Computed values

compound & symmetry & system & method & remark & result \\
\hline
CIn$_4$Cl$_6$O & R3m, No. 160 & - & optB86b-vdW & doubtful & directionally averaged hole effective mass (harmonic mean) 0.983 m_e \\
K$_2$YO$_6$I & Fm-3m, No. 225 & - & r2SCAN+rVV10 & doubtful & directionally averaged hole effective mass (harmonic mean) 1.792 m_e \\
Mg2In2O5 & P63/mmc & - & PBEsol & doubtful & directionally averaged hole effective mass (harmonic mean) 3.379 m_e \\
Mg$_2$CdGeO$_4$ & Cm, No. 8 & - & LDA & doubtful: the gap is so narrow that the bands may be inverted & directionally averaged hole effective mass (harmonic mean) 1.795 m_e \\
Na$_2$TeF$_6$ & P312, No. 149 & - & LDA & doubtful & directionally averaged hole effective mass (harmonic mean) 2.412 m_e \\
Ni2FeTaO6 & R3 & - & PBEsol & - & directionally averaged hole effective mass (harmonic mean) 2.128 m_e; maximum spin magnetic moment on a single atom 3.696 Bohr magnetons \\
Li3NbO4 & I-42m & on the lattice of Li3VO4 & WC & doubtful & directionally averaged hole effective mass (harmonic mean) 2.570 m_e \\
Al$_4$BP$_5$ & R3m, No. 160 & - & LAK & - & directionally averaged hole effective mass (harmonic mean) 0.384 m_e \\
TlSbF$_6$ (thallium hexafluoroantimonate) & R-3, No. 148 & - & LDA & - & directionally averaged hole effective mass (harmonic mean) 4.059 m_e; Hill-averaged shear modulus G$_H$ 14.20 GPa; isotropic Young's modulus in the Voigt–Reuss–Hill (VRH) scheme 37.64 GPa; relative energy vs. the R-3m polymorph -17.13 meV/atom; ν$_{VRH}$ 0.325 \\
Ba$_2$CaCdSe$_8$Ti$_2$ & Pm & - & LDA & - & directionally averaged hole effective mass (harmonic mean) 1.041 m_e \\
AgBC$_4$N$_4$ (silver tetracyanoborate) & P-43m, No. 215 & -1.6% [001] uniaxial strain & HSE06 & doubtful & directionally averaged hole effective mass (harmonic mean) 4.979 m_e \\
Rb$_2$LiCrI$_6$ & P-3m1, No. 164 & - & r2SCAN & - & directionally averaged hole effective mass (harmonic mean) 0.865 m_e; maximum spin magnetic moment on a single atom 2.916 Bohr magnetons \\